First-principles data

| Compound | Symmetry | Functional | Vibrational free energy (50 K) [meV/atom] | Vibrational free energy (100 K) [meV/atom] | Vibrational free energy (200 K) [meV/atom] | Vibrational free energy (298 K) [meV/atom] | Vibrational free energy (600 K) [meV/atom] | Vibrational free energy (1000 K) [meV/atom] |
|---|---|---|---|---|---|---|---|---|
| Ag6NbS8Ta | P-4m2, no. 115 | r2SCAN+rVV10 | 33 | 27 | 5 | -28 | -171 | -419 |
| CaCu2Si2 | I4/mmm, no. 139 | r2SCAN | 39 | 37 | 23 | -2 | -118 | -330 |